r2SCAN gives AlGaPdSr [R3m, rhombohedral] a width of the hyperbolic region of 0.21 eV and a mean interband ε″ (800–2500 nm) of 22.